DFT results

r2SCAN gives tetragonal NaSbBr2F4 (P4_2/m, #84) a Sb quadrupolar coupling magnitude of 127 MHz, a highest ν_NQR(Sb) of 38.0 MHz, an EFG V_zz (Br) of 56.3 ×10²¹ V/m², an asymmetry parameter η of the Br EFG tensor of 0.01, a Br quadrupolar coupling magnitude of 420 MHz and a highest ν_NQR(Br) of 210 MHz. PBE0 gives H at an interstitial site in h-boron nitride a trap level E_t − E_v (+/-) of 3.42 eV. r2SCAN+rVV10 predicts that BaAu4As2 (C2/m) has a reflectance at a wavelength of 450 nm of 49 %, a reflectance at a wavelength of 550 nm of 51 %, a reflectance at a wavelength of 633 nm of 48 % and a reflectance at a wavelength of 650 nm of 47 %. r2SCAN predicts that CoNi4AsTe2 (R-3m) has a shear modulus of 38 GPa and a modulus of elasticity in tension of 102 GPa. r2SCAN with HSE06 band edges gives a native S interstitial in orthorhombic SnMg2S4 (Pnma, #62) (remark: further charges may be stable) a zero-phonon line (ZPL) for electron capture at q = +2 of 2.25 eV and a Franck-Condon shift d_FC for capture of an electron by a center of charge +2 of 1.61 eV. r2SCAN predicts that Pd6BP (R-3) has a C15 of -16.4 GPa. PET-MAD-S 1.6 (machine-learned potential) predicts that tetragonal AgCd3Ca8 (P422, #89) (on the lattice of Ca8Zn3Ag) has a lowest ω_opt(Γ) (< 0 if imaginary) of 34.54 cm^-1. r2SCAN gives monoclinic Al3Au2Ca2 (C2/m, #12) an imaginary part of the interband dielectric function at 0.5 eV of 56, an imaginary part of the interband dielectric function at 0.75 eV of 38, an imaginary part of the interband dielectric function at 1 eV of 24, an imaginary part of the interband dielectric function at 1.25 eV of 24, an imaginary part of the interband dielectric function at 1.5 eV of 24 and an imaginary part of the interband dielectric function at 2 eV of 17.